We ran r2SCAN on Eu1 Li2 S4 Si1 [I-42m, #121] and found that its unit cell volume (Z = 2) is 320.3 Å³.
When HfSc2B6 [P6/mmm] is calculated with optB86b-vdW, the volume of the conventional unit cell (Z = 1) is 89.32 Å³.
We ran r2SCAN+U on As1 O4 V1 [P21/c, #14] and found that its volume of the unit cell (24 atoms) is 298.6 Å³.
When ordered Si0.5Ge0.5 [P3m1, #156] is calculated with WC, the cell volume (6 atoms) is 128.7 Å³.
When Cu1 P1 Se1 [Pmn21, #31] is calculated with LDA, the cell volume V (Z = 2) is 99.66 Å³.
When Co1 Mg2 Zr1 [P4mm, #99] is calculated with r2SCAN, the unit cell volume is 76.84 Å³, the number of formula units Z is 1 and the volume per atom is 19.21 Å³.
We ran optPBE-vdW on Al4 Ge2 La1 Ni1 [R-3m, #166] and found that its volume of the unit cell (hexagonal axes) is 478.5 Å³, its number of formula units Z is 3 and its volume per atom is 19.94 Å³.
When Cs3 F8 Te1 [I-42m, #121] is calculated with r2SCAN, the conventional cell volume (Z = 2) is 478.8 Å³ and the volume per atom is 19.95 Å³.